Calculated properties

## Nb3MnFe2 (space group P4/mmm)
PBEsol+SOC results
remark: another spin order may be lower
total magnetic moment: 1.90 μB per formula unit

## Er5Zr3N8 (space group R-3m)
r2SCAN results
remark: 4f moments left out
total magnetic moment: 0.00 μB per formula unit